DFT results

When orthorhombic Tl2HgSe2 in #36 (carriers: holes, per-atom: 0.05) is calculated with r²SCAN, the superconducting T_c at 0.05 holes/atom (r2SCAN) is 3.4 K, the superconducting T_c from an anisotropic r2SCAN calculation at a hole concentration of 0.05 per atom is 3.6 K, the EPC constant λ at a p-type doping level of 0.05 holes/atom (r2SCAN) is 1.05 and the Allen–Dynes log-average phonon frequency (0.05 holes/atom, r2SCAN) is 3.7 meV.